Calculated properties

Ca3Au (Pnma) by r²SCAN → imaginary part of the interband dielectric function at 0.5 eV 83, imaginary part of the interband dielectric function at 0.75 eV 47, imaginary part of the interband dielectric function at 1 eV 26, imaginary part of the interband dielectric function at 1.25 eV 14, imaginary part of the interband dielectric function at 1.5 eV 11, imaginary part of the interband dielectric function at 2 eV 6.7
Ti4Ir (I4/m) by GGA-PBEsol → softest optical mode frequency at q = 0 (negative if unstable) 154.1 cm-1
Dy2CdGe2 (P4/mbm, tetragonal) by r²SCAN → imaginary part of the interband dielectric function at 0.5 eV 24, imaginary part of the interband dielectric function at 0.75 eV 20, imaginary part of the interband dielectric function at 1 eV 18, imaginary part of the interband dielectric function at 1.25 eV 19, imaginary part of the interband dielectric function at 1.5 eV 20, imaginary part of the interband dielectric function at 2 eV 19
rhombohedral LaAlO3 (R-3c, rhombohedral), Mg–Mg complex (Mg_Al–Mg_Al) by PBE0 (remark: a level of Mg_Al–Mg_Al may be missing) → complex binding energy (Mg_Al[1-] + Mg_Al[1-] ⇌ (Mg_Al-Mg_Al)[2-], > 0 is attractive) -0.27 eV
CdSn0.733Si0.267P2 (I-42d, tetragonal), random substitutional alloy by r2SCAN+rVV10 → ΔE_mix 9.2 meV atom⁻¹, interaction parameter Ω 0.188 eV per shared site, density ρ 4.64 g/cm3, unit-cell volume increase over the Vegard value -0.1 %
SrLa2Si6 (P6/mmm) by r²SCAN (remark: metallic, and in good metals electrons carry most of the heat) → ratio of bulk modulus to shear modulus 3.47, longitudinal acoustic velocity 4.73 km s⁻¹, transverse speed of sound 2.16 km s⁻¹, Debye velocity 2.43 km s⁻¹, T_Debye 259 K, minimum phonon thermal conductivity 0.64 W m⁻¹ K⁻¹
Er2MgSe4 (Fd-3m), Cr on Mg's site by HSE (remark: 4f levels left out) → (1+/0) donor level above the valence band 0.34 eV, (1+/0) donor level below the conduction band 1.85 eV, (0/1-) acceptor level above the valence band 1.87 eV, (0/1-) acceptor level below the conduction band 0.31 eV
CaRh2GaGe (P4/nmm, tetragonal) by r²SCAN → perceptual lightness L* 80, a* value 1, b* value 5, CIELAB chroma C* 6
MgIn6Sn2 (P-3m1, trigonal) by r²SCAN (remark: elastically unstable) → density ρ 6.63 g/cm3
moissanite-6H (SiC) by r²SCAN → Fröhlich polaron binding energy E_p (hole) 72 meV, electron Fröhlich polaron binding energy 57 meV
Hf2Zr2O (P4/mmm, tetragonal) by r²SCAN → NN Hf–O separation 2.22 angstrom, NN Zr–O separation 2.28 angstrom, NN Hf–Zr separation 3.18 angstrom
CoGa3O6 (P-6m2, hexagonal) by r2SCAN+rVV10 → E_form -1.8 eV/atom
Pb2NbO2(SeO3)2Cl (P2_1, monoclinic) by r²SCAN (remark: signs depend on the cell's orientation) → electronic contribution to the electro-optic coefficient r22 0.25 pm/V, electronic contribution to the electro-optic coefficient r32 0.22 pm/V, electronic contribution to the electro-optic coefficient r12 0.06 pm/V, electronic contribution to the electro-optic coefficient r43 0.20 pm/V, electronic contribution to the electro-optic coefficient r61 0.04 pm/V, electronic contribution to the electro-optic coefficient r63 -0.06 pm/V
Zr2FePd (P4/mmm) by r²SCAN → volume per atom 18 Å³ per atom
BeSi4O9 (Ccc2) by PBE0 → calculated E_g 8.3 eV
NiV2O6 (P-1, triclinic) by r2SCAN+U → frequency of the highest optical mode at q = 0 neglecting LO–TO splitting 1004 cm-1